formula, symmetry, system, method, remark, result, measured
Pa2N3Cl, No. 12, at 300 K, r²SCAN+rVV10, -, cubic force at classical thermal amplitudes (% of harmonic) 11; percent 4-phonon contribution to τ⁻¹ of heat-carrying phonons 6; tunnelling contribution as a percentage of thermal conductivity 3, -
PaGeSe, No. 139, -, DFT-r2SCAN, -, dNN(Ge–Ge) 2.82 angstrom; closest Pa–Se contact distance 2.96 angstrom, -
ordered PdIn0.5Ga2.5, No. 71, -, DFT-r2SCAN, -, unscreened intraband plasma energy 6.44 eV; smallest principal Drude plasma energy ħω_p 4.54 eV; lowest plasmon frequency 14.10 eV; −Re(ε)/Im(ε) at a wavelength of 633 nm 0.61; fraction of incident sunlight absorbed by an opaque specimen 27 %; T_vis of a 10 nm film 17 %, -
ordered W0.25Mo0.75, No. 166, -, DFT-r2SCAN, -, relative increase in electrical resistivity with temperature at room temperature 0.38 % per K; specific electrical resistance at 77 K 0.61 micro-ohm cm; 300 K resistivity of a 8 nm line along the most conductive of the three axes 11 micro-ohm cm; current-weighted carrier mean free path ℓ (300 K) 14 nm; Drude relaxation time at room temperature 13 fs; electronic thermal conductivity from the Wiedemann–Franz law at room temperature 130 W/(m K), -
Cm(SO4)F, No. 62, -, DFT-r2SCAN, -, absolute local spin moment on curium including SOC 6.20 Bohr magnetons, -
TlCuOsBr6, No. 149, -, r²SCAN+rVV10, -, site-resolved magnetic moment (Cu) 0.30 Bohr magnetons; site-resolved magnetic moment (Os) 0.95 Bohr magnetons; site-resolved magnetic moment (Br) 0.06 Bohr magnetons, -
ordered In0.5Ga0.5P, No. 156, +3% biaxial strain in the (0001) plane, DFT-PBEsol, -, volume 24 Å3/atom, -
Ca2NiMoO6, No. 2, -, r²SCAN+U, -, ρ_calc 4.28 g/cc; energy relative to competing phases 123 meV atom⁻¹, -
ZrAgSi, No. 187, -, DFT-r2SCAN, -, Zr 4d partial density of states at the Fermi level per eV per Zr atom 1.13; Ag 4d partial density of states at the Fermi level per eV per Ag atom 0.12; Si 3p partial density of states at the Fermi level per eV per Si atom 0.18, -
Cs2Ac2PaS6, No. 12, -, r²SCAN+rVV10, -, number of electrons in occupied 5p states per Cs atom 6.0; occupied Cs 5p band centre relative to the VBM -9.67 eV; number of electrons in occupied 6d states per Ac atom 1.7; number of electrons in occupied 5f states per Ac atom 0.4; occupied Ac 5f band centre relative to the VBM -3.05 eV; number of electrons in occupied 6d states per Pa atom 2.3, -
C5H9LiO2, P21/c, -, DFT-HSE06, -, calculated minimum direct band gap 7.08 eV; bandgap calculated with spin–orbit coupling (SOC) 7.08 eV, -
BN, F-43m, interstitial H next to interstitial H, DFT-HSE06, -, defect magnetic moment μ in the q = +2 state 0 Bohr magnetons; defect magnetic moment μ in the q = 0 state 0 Bohr magnetons, -
ZrCuSiAs-type SmMnAsO, -, -, DFT-r2SCAN, -, ε_misfit on Fe(001) (best match with symmetry retained) 0.7 %; MCIA on the iron (001) substrate for mismatch up to 2% 16 Å²; ε_misfit for the best simple lattice match to Fe(001) without symmetry breaking 0.7 %; strain ε at the optimal simple lattice match with Fe(001) 0.7 %, -
ZrIrBi, F-43m, start: r²SCAN, GW (G0W0@r²SCAN), -, calculated energy band gap 0.8 eV, -
MgGa2Se2S2, No. 166, -, DFT-HSE06, -, calculated minimum direct band gap 2.38 eV; bandgap calculated with spin–orbit coupling (SOC) 2.34 eV, -
B1 AlN, -, -1% biaxial strain in the (110) plane, DFT-PBEsol, -, lowest q = 0 optical phonon frequency ν_opt (minus sign if imaginary) 476.1 cm^-1; mean electronic dielectric constant ε∞ 5.100; Tr(κL)/3 at room temperature 91.81 W/(m K); average lattice thermal conductivity of the isotopically pure crystal at room temperature 91.90 W/(m K); mean long-wavelength refractive index 2.258, "AlN (P63mc): thermal conductivity = 2.5 W/(cm K), or 250 W/(m K) (single crystal, 300 K, grown by sublimation); unstrained AlN (P63mc): electronic permittivity = 4.6; unstrained AlN (wurtzite, P63mc): refractive index = 2.2 (300 K)"
Fe3O2(PO4)2, No. 14, -, r²SCAN+U, -, "effective mass of holes at 13° to the c-axis 5.6 m_e; hole effective mass mh* at 13° from the (100) normal 10 m_e; b-axis hole mass mh,b 20 m_e", -
LaIr2Sn4, Pnma, -, DFT-r2SCAN, -, g(EF) 0.25 per eV per atom, -
Sm2MgGe2, No. 127, -, DFT-r2SCAN, -, rms vibrational amplitude of samarium along a single axis at T = 0 K 0.034 angstrom; rms vibrational amplitude of magnesium along a single axis at T = 0 K 0.061 angstrom; rms vibrational amplitude of germanium along a single axis at T = 0 K 0.041 angstrom, -
BaTeF6, No. 5, -, DFT-HSE06, -, calculated energy band gap 6.0 eV, -
Ti8Ta2Rh, No. 12, -, DFT-r2SCAN, -, g(EF) 1.00 per eV per atom, -
R-3m CuGaO2(01-12) on P63/mmc BN(0001), -, -, r²SCAN+rVV10, -, interface separation energy 0.41 J m-2; shortest interfacial contact distance 2.78 angstrom; interface dipole 0.33 eV, -
ordered Sr0.8Ca0.2Mg, No. 123, -, DFT-r2SCAN, "metallic, and in good metals electrons carry most of the heat", Pugh's ductility index (B/G) 1.64; vl 4.05 km/s; transverse wave speed cT 2.35 km/s; average speed of sound 2.61 km/s; Debye temperature TD 235 K; minimum lattice thermal conductivity κ_min 0.45 W/(m K), -
Ga15PbSnSb15(001) surface, No. 8, -, DFT-r2SCAN, -, surface energy σ 0.6 J m-2, -
CuSeO3, No. 14, -, r²SCAN+rVV10, -, "b-axis hole mass mh,b 7.2 m_e; hole effective mass mh* at 22° from the (100) normal 7.7 m_e; effective hole mass mh parallel to [10−1] 12 m_e", -
Cs3PrPm2S6, No. 12, -, DFT-HSE06, 4f levels left out, calculated minimum direct band gap 3.26 eV, -
Sc6NbIn5, No. 65, -, DFT-r2SCAN, -, unscreened intraband plasma energy 2.34 eV; smallest principal Drude plasma energy ħω_p 2.14 eV; lowest plasmon frequency 13.23 eV; fraction of incident sunlight absorbed by an opaque specimen 46 %; T_vis of a 10 nm film 23 %; width of the hyperbolic frequency range 0.00 eV, -
KIO3, No. 161, -, DFT-r2SCAN, -, mean on-site force constant Φii of K 28 N/m; mean on-site force constant Φii of I 643 N/m; mean on-site force constant Φii of O 198 N/m, -
3R-MoS2, -, "chlorine at the sulfur position, site 3a at 0 0 0.42", r²SCAN+rVV10 with HSE06 band edges, -, (0/+) donor level above the valence band 0.96 eV; (0/+) donor level below the conduction band 0.46 eV, -
VCrAlC, No. 164, -, DFT-r2SCAN, -, V 3d partial density of states at the Fermi level per eV per V atom 1.14; Cr 3d partial density of states at the Fermi level per eV per Cr atom 1.16; Al 3p partial density of states at the Fermi level per eV per Al atom 0.14; C 2p partial density of states at the Fermi level per eV per C atom 0.095, -
Ca(OH)Br, C2/m, -, r²SCAN+rVV10, -, hull distance 0.0 meV atom⁻¹; crystal binding energy relative to isolated atoms 4.43 eV per atom; ρ_calc 3.21 g/cc, -
La2CuAl, No. 44, -, DFT-r2SCAN, -, reflectivity (450 nm) 58 %; reflectivity (550 nm) 60 %; reflectivity (633 nm) 63 %; reflectivity (650 nm) 63 %, -